r2SCAN and PBEsol+U predicts that orthorhombic Ca6CoC2N7 (P21212, No. 18) has a maximum polar-mode LO frequency ωLO of 2093 cm^-1. DFT (r2SCAN) gives the (011) surface of V2Rh3Ir3 (Amm2) (ending in RhIr over VIr and, on the other side, ending in RhIr over VRh) an average surface energy of 2.81 J m-2 and a half the trace of the mean surface stress tensor (tensile positive) of 2.1 N/m. r2SCAN+DMFT at 600 K with a fixed double counting predicts that Ti2Fe3Pt3 (Pmmm) (double counting: fixed, bands: r2scan, kelvin: 600) has a DMFT magnetic-ion character of the band-edge states (lesser of the two edge values, 0 if there is no gap or a broad band defines it) of 0.00 %. DFT (r2SCAN) gives tetragonal CuPt2W (P4/mmm, No. 123) a room-temperature resistivity of 11 uOhm cm. r2SCAN+rVV10 predicts that K3PrTm2Se6 (C2/m) has an n-type DOS effective mass of 1.4 m0, a 300 K effective density of conduction-band states NC of 4.1e+19 cm⁻³, an energy separation to the next conduction band of 0.35 eV, an effective mass (holes) of 0.71 m0, a valence-band density-of-states effective mass of 1.3 m0 and an effective density of states in the valence band at room temperature of 3.7e+19 cm⁻³. DFT (PBEsol) predicts that monoclinic GaIn3NAs3 (Cm, No. 8) has a density of electronic states g(E) within roughly 0.2 eV on either side of the Fermi level of 0.105 states/eV per atom, a Voigt–Reuss–Hill shear modulus of 28.65 GPa, a VRH Young's modulus of 75.30 GPa, a Hill-averaged Poisson ratio of 0.314, a Vickers hardness predicted by an empirical model of 4.326 GPa and a speed of sound (longitudinal, polycrystalline) of 4.251 km/s. DFT (r2SCAN) gives tetragonal SnAuSc2 (I4/mmm, No. 139) a Sc–Au nearest-neighbor distance of 3.04 angstrom and a Sc–Sn nearest-neighbor distance of 3.04 angstrom. r2SCAN+U gives monoclinic NiAg2BaF6 (P21/c, No. 14) a mean Bader effective charge QB of Ag of 0.76 e, a mean Bader effective charge QB of Ba of 1.70 e, a mean Bader effective charge QB of Ni of 1.49 e and a mean Bader effective charge QB of F of -0.79 e. DFT (r2SCAN) gives monoclinic RuCoCr (P21/m, No. 11) a ρλ figure of merit along the worst transport axis of 11.7 ×10⁻¹⁶ Ω m² and a spin polarization of the current of 18 %. r2SCAN+U shifted to the HSE06 gap gives SrBiCoRuO6 (Pc) a calculated absorption threshold measured from the band-gap energy of 0.28 eV, a photon energy hν at the 10 per micron onset of direct absorption of 2.36 eV, an absorption coefficient at 589 nm from direct transitions of 0.00 per μm and an ideal PCE at 0.5 μm absorber thickness (direct transitions only) of 15.1 %. DFT (LDA) predicts that rhombohedral SnGe3S2Se2 (R3m, No. 160) ((0001) in-plane biaxial strain of -0.5%) has an E(ε) − E(0) of 0.350 meV atom⁻¹ and an average in-plane normal stress (+ tensile, − compressive) of -0.518 GPa. hybrid DFT (HSE06) predicts that monoclinic Pt2La8Se2TeS3 (C2/m, No. 12) ((100) in-plane biaxial strain of -1.5%) has a density of electronic states g(E) within roughly 0.4 eV on either side of the Fermi level of 0.468 states/eV per atom, an E(ε) − E(0) of 7.136 meV atom⁻¹ and an average in-plane normal stress (+ tensile, − compressive) of -2.876 GPa. PBEsol+DMFT at 600 K with a fixed double counting predicts that TiCr2Ga (Fm-3m) (double counting: fixed, bands: pbesol, kelvin: 600) has a DMFT magnetic-ion character of the band-edge states (lesser of the two edge values, 0 if there is no gap or a broad band defines it) of 0.00 %. DFT (r2SCAN) gives orthorhombic Zn10MgY (Pmmm, No. 47) an average atomic basin volume of yttrium from Bader analysis of 16.4 Å3, an average atomic basin volume of magnesium from Bader analysis of 7.6 Å3 and an average atomic basin volume of zinc from Bader analysis of 17.1 Å3. DFT (r2SCAN) gives NdIr2Si2 (P4/nmm) a density of states at the Fermi level with spin-orbit coupling of 0.45 per eV per atom. r2SCAN+D3(BJ) predicts that 2H-NbS2 (P63/mmc) has a unit-cell parameter a of 3.331 angstrom, a lattice parameter c of 11.93 angstrom, a ρ_calc of 4.550 g/cm^3, an average nearest-neighbor distance ⟨dNN⟩ of 2.470 angstrom, a shortest center-to-vertex distance in the S coordination polyhedron of 2.470 angstrom and a first-shell S bond distance (max.) of 2.470 angstrom. When it is measured, a = 3.324, c = 11.96 Å (hexagonal P63/mmc) and the density is 4.41 g/cm³ (hexagonal).